Calculated properties

| crystal | symmetry | system | functional | result |
|---|---|---|---|---|
| HfSiO4 | I41/amd | (101) surface, ending in Hf over 2 O | r2SCAN | energy of filled surface states above the top of the valence band 0.76 eV; depth of empty surface states below the conduction band minimum 0.89 eV; scalar surface stress ½ Tr f (positive if tensile) -0.2 N/m |
| Sr2NbO3N | Cmcm | (001) surface, ending in half a plane of ON over Sr2NbO2 | r2SCAN | energy of filled surface states above the top of the valence band 0.13 eV; scalar surface stress ½ Tr f (positive if tensile) 0.3 N/m |
| sodium disilicate (Na2Si2O5) | P21/c | (10-2) slab, Na-terminated, with 2 O beneath | r2SCAN | energy of filled surface states above the top of the valence band 0.53 eV; depth of empty surface states below the conduction band minimum 0.24 eV; scalar surface stress ½ Tr f (positive if tensile) 0.3 N/m |
| BaYZn3GaO7 | P63mc | (10-10) surface, ending in half a plane of O over BaYZn | r2SCAN | energy of filled surface states above the top of the valence band 0.78 eV; depth of empty surface states below the conduction band minimum 0.31 eV; scalar surface stress ½ Tr f (positive if tensile) 0.1 N/m |
| (11-20)-oriented Cu4SnP10 surface | R3m | terminated by a half-occupied layer of Cu2P6, with Cu2SnP4 beneath | r2SCAN | energy of filled surface states above the top of the valence band 0.24 eV; depth of empty surface states below the conduction band minimum 0.18 eV; scalar surface stress ½ Tr f (positive if tensile) 0.2 N/m |
| BaMo3O10 | P21/c | (10-1) surface, ending in 2 O over O, Mo, MoO, O, half a plane of O, Ba, O, Mo, 2 O, O, 2 O, O and Mo, pattern: 2 of 2 that end so | r2SCAN | energy of filled surface states above the top of the valence band 0.42 eV; scalar surface stress ½ Tr f (positive if tensile) 0.3 N/m |
| (10-2)-oriented CsCN5 surface | P21/c | terminated by a half-occupied layer of N, with N beneath | r2SCAN | energy of filled surface states above the top of the valence band 1.59 eV; scalar surface stress ½ Tr f (positive if tensile) 0.3 N/m |
| ZrGeO4 | I41/a | (101) surface, ending in ZrO over O | r2SCAN | energy of filled surface states above the top of the valence band 0.46 eV; scalar surface stress ½ Tr f (positive if tensile) 1.0 N/m |
| BaMgF4 | Cmc21 | (110) surface, ending in F over Ba | r2SCAN | energy of filled surface states above the top of the valence band 0.53 eV; scalar surface stress ½ Tr f (positive if tensile) 0.4 N/m |
| rambergite (manganese sulfide) | - | (10-10) slab, MnS-terminated, with MnS beneath | r2SCAN | energy of filled surface states above the top of the valence band 0.22 eV; scalar surface stress ½ Tr f (positive if tensile) 0.0 N/m |
| BaSiO3 | C2/c | (11-1) surface, ending in O (out of SiO) over O, Si (out of SiO) and O | r2SCAN | energy of filled surface states above the top of the valence band 0.76 eV; depth of empty surface states below the conduction band minimum 0.27 eV; scalar surface stress ½ Tr f (positive if tensile) 0.0 N/m |
| (130)-oriented Ba2BiAlS5 surface | Cmc21 | S-terminated, with 2 S and S beneath | r²SCAN+rVV10 | energy of filled surface states above the top of the valence band 0.44 eV; scalar surface stress ½ Tr f (positive if tensile) 0.0 N/m |